According to LDA, Ca1 Cu2 S4 Si1 (space group I-42m) has a unit-cell volume of 296.4 Å³ and a number of atoms in the cell of 16.
According to HISS, P2 Rb4 Zn1 (space group R-3m) has a unit cell volume (hexagonal axes, 21 atoms) of 808.9 Å³.
At the PBEsol level, Hf1 In2 Rh3 (space group Cmmm) shows a unit cell volume of 393.7 Å³, a number of atoms in the cell of 24 and a volume per atom of 16.40 Å³.
At the r2SCAN+rVV10 level, Au1 F6 Hg2 Sb1 (space group P312) shows a unit cell volume of 154.5 Å³ and a number of atoms in the cell of 10.
At the r2SCAN level, Cu1 F6 Mg2 (space group P4<sub>2</sub>/mnm) shows a conventional cell volume (Z = 2) of 196.9 Å³ and a volume per atom of 10.94 Å³.
At the r2SCAN+U level, Br6 In2 Li1 Np1 (space group P2<sub>1</sub>/c) shows a cell volume V (Z = 2) of 649.4 Å³.
At the CHGNet 0.3.0 (machine-learned potential) level, spherocobaltite (CoCO<sub>3</sub>) shows a cell volume (hexagonal axes, Z = 6) of 291.3 Å³.
According to PET-OMat-S (machine-learned potential), Co1 Cu1 Ni2 (space group P4/mmm) has a cell volume V (4 atoms) of 44.23 Å³.
According to r2SCAN, GaTi4N3 (space group P63/mmc) has a volume of the conventional unit cell (Z = 2) of 178.6 Å³.
At the LDA level, ScLaInAlO6 (space group R3) shows a cell volume V (hexagonal axes) of 341.4 Å³ and a number of formula units Z of 3.
According to HSE06, Li1 O2 Rb1 Zn1 (space group I-4m2) has a cell volume of 141.9 Å³ and a number of formula units Z of 2.
At the HSE06+D3 level, Bi2 Se6 Sr3 (space group R-3m) shows a conventional cell volume (hexagonal axes) of 983.0 Å³, a number of formula units Z of 3 and a volume per atom of 29.79 Å³.
According to PBEsol, tetragonal HfO<sub>2</sub> has a conventional cell volume of 65.73 Å³, a number of atoms in the cell of 6 and a volume per atom of 10.96 Å³.
At the PBEsol level, Ga1 Hf1 Sn2 (space group I4/mmm) shows a volume of the conventional unit cell (Z = 2) of 167.5 Å³ and a volume per atom of 20.93 Å³.
According to MACE-MPA-0 (machine-learned potential), Ge1 O1 Ti2 (space group Cmmm) (remark: doubtful: it relaxed to a cell whose proportions differ from the given one's by over 8%) has a volume of the conventional unit cell of 121.4 Å³ and a number of atoms in the cell of 8.
At the r2SCAN+rVV10 level, In1 Pd1 Te4 (space group Cmcm) shows a unit-cell volume of 699.8 Å³, a number of formula units Z of 4 and a volume per atom of 29.16 Å³.